DFT results

[PBEsol] Al3Cu in Pm-3m, cubic (remark: doubtful): energy of mixing from Cu and Al in the Fm-3m structure = -37.64 meV/atom